Calculated properties

crystal  space group  method  result
intermetallic FeCo2Pt  I-4m2, #119  r2SCAN  Fe local moment 3.13 Bohr magnetons; Pt local moment 0.37 Bohr magnetons
intermetallic Sc2VPt9  P4/mmm, #123  r2SCAN  V local moment 1.39 Bohr magnetons
CoNi2Ir  I-4m2  r2SCAN  Co local moment 2.14 Bohr magnetons; Ir local moment 0.87 Bohr magnetons
CeSb2  Cmce  r2SCAN+rVV10  Ce local moment 0.88 Bohr magnetons
zirconium iron boride Zr2Fe21B6  Fm-3m, #225  r2SCAN  Zr local moment -0.53 Bohr magnetons; B local moment -0.21 Bohr magnetons
strontium neptunium sulfide Sr2NpS4  Pbam, #55  r2SCAN+rVV10  Np local moment 2.91 Bohr magnetons
Cu2CrF6  Pnnm  r2SCAN+U  Cu local moment -0.43 Bohr magnetons; Cr local moment 2.43 Bohr magnetons
rubidium calcium uranium iodide RbCaUI6  P-31c, #163  r2SCAN+U  U local moment 2.87 Bohr magnetons
potassium copper nickel fluoride K3Cu2NiF9  P-3m1, #164  r2SCAN+U  Cu local moment 0.75 Bohr magnetons; Ni local moment -1.71 Bohr magnetons
Ce1 Cl1 H2  P-3m1, #164  r2SCAN+rVV10  Ce local moment 0.91 Bohr magnetons
manganese gold selenide MnAuSe4  P2/m, #10  r2SCAN  Mn local moment 3.96 Bohr magnetons
sodium lead osmium oxide NaPb2OsO6  P21/c, #14  r2SCAN  Os local moment 0.50 Bohr magnetons